Formula, Space group, Theory, Result
LiAlSnS4, No. 82, DFT-HSE06, cell volume V (Z = 2) 329.3 Å³; volume per atom 23.52 Å³
FeRuO4, P21/c, DFT-HSE06, cell volume 125.2 Å³; number of formula units Z 2